Calculated properties

Crystal; Functional; Remark; Phonon entropy at 300 K [k_B per atom]; Vibrational zero-point energy [meV atom⁻¹]
Si₂₂.₈Ba₁₃.₂Al₄O₅₀.₄N₉.₆ glass; r2SCAN+rVV10; a learned potential made the glass; 2.24; 87.2
silver-tellurium-selenium glass (25 at.% Ag, 66 at.% Te and 9 at.% Se); r2SCAN+rVV10; a learned potential made the glass; 6.09; 16.5
amorphous Al70Zr24Si6 oxide; r2SCAN+rVV10; a learned potential made the glass; 1.76; 86.0
amorphous Mo51Si49; r2SCAN; a learned potential made the glass; 3.09; 45.6
amorphous Si71B21Ca8 oxide; r2SCAN+rVV10; "a learned potential made the glass; the cells have voids"; 1.74; 107
Al-doped SiO₂ glass (11 cation % Al); r2SCAN+rVV10; a learned potential made the glass; 1.67; 104
titanium-zirconium-nickel glass (47 at.% Ti, 27 at.% Zr and 26 at.% Ni); r2SCAN; a learned potential made the glass; 4.08; 30.9
germanium-tellurium-sulfur glass (17 at.% Ge, 33 at.% Te and 50 at.% S); r2SCAN+rVV10; a learned potential made the glass; 4.56; 33.6
Si:H glass (45 at.% H, ρ = 2.042 g/cm³); r2SCAN+rVV10; a learned potential made the glass; 1.68; 129
cobalt-hafnium-boron glass (71 at.% Co, 14 at.% Hf and 15 at.% B); r2SCAN; a learned potential made the glass; 3.43; 42.9
amorphous Si81Ca19 oxynitride with 14% N; r2SCAN+rVV10; a learned potential made the glass; 1.73; 98.9
zirconium-titanium-silicon-phosphorus glass (51 at.% Zr, 16 at.% Ti, 28 at.% Si and 5 at.% P); r2SCAN; a learned potential made the glass; 3.57; 38.0
SiB₁.₄₇₄C₂.₇₈₉ glass (ρ = 2.455 g/cm³); r2SCAN+rVV10; a learned potential made the glass; 1.007; 122
germanium-arsenic-selenium glass (45 at.% Ge, 6 at.% As and 49 at.% Se); r2SCAN+rVV10; a learned potential made the glass; 4.74; 27.3
Si₃₀.₂B₇.₅O₄₃.₆N₁₈.₇ glass; r2SCAN+rVV10; a learned potential made the glass; 1.46; 112
nickel-yttrium-silicon glass (56 at.% Ni, 36 at.% Y and 8 at.% Si); r2SCAN; a learned potential made the glass; 4.35; 28.9
SiN₀.₅₆₂ glass (ρ = 2.550 g/cm³); r2SCAN+rVV10; a learned potential made the glass; 1.70; 88.4
germanium-antimony-tellurium glass (14 at.% Ge, 36 at.% Sb and 50 at.% Te); r2SCAN+rVV10; a learned potential made the glass; 5.88; 18.2
hafnium lanthanum aluminum tantalum oxide glass (Hf0.39La0.26Al0.24Ta0.11O1.805); r2SCAN+rVV10; a learned potential made the glass; 2.45; 68.8
IGZO glass (Ga:In:Zn = 36:32:32); r2SCAN+rVV10; a learned potential made the glass; 2.62; 63.2
(Zr₀.₅Te₀.₅)O₂ glass; r2SCAN+rVV10; a learned potential made the glass; 2.57; 65.2
antimony-selenium glass (21 at.% Sb and 79 at.% Se); r2SCAN+rVV10; -; 5.42; 22.6
molybdenum-nickel glass (65 at.% Mo and 35 at.% Ni); r2SCAN; a learned potential made the glass; 3.88; 32.7
iron-niobium-boron glass (66 at.% Fe, 20 at.% Nb and 14 at.% B); r2SCAN; a learned potential made the glass; 3.34; 43.2
silicon lanthanum barium potassium oxide glass (Si0.75La0.11Ba0.08K0.06O1.775); r2SCAN+rVV10; a learned potential made the glass; 2.07; 93.0
B₂₃.₄Mg₂₀.₈O₅₅.₈ glass; r2SCAN+rVV10; a learned potential made the glass; 1.67; 106
amorphous Zr36Hf26Nb23Sr15 oxide; r2SCAN+rVV10; a learned potential made the glass; 2.43; 67.2
amorphous Fe60Co20B14Si6; r2SCAN; a learned potential made the glass; 3.10; 46.2
Ta₁₆.₈La₅.₅Nb₄.₉Hf₃.₄O₆₉.₄ glass; r2SCAN+rVV10; a learned potential made the glass; 2.53; 68.8
Zn₂₄.₂Ga₂₀.₆O₅₅.₂ glass; r2SCAN+rVV10; a learned potential made the glass; 2.60; 64.5
amorphous Al50Hf50 oxynitride with 18% N; r2SCAN+rVV10; a learned potential made the glass; 2.06; 78.6
SiN glass (ρ = 3.029 g/cm³); r2SCAN+rVV10; a learned potential made the glass; 1.32; 103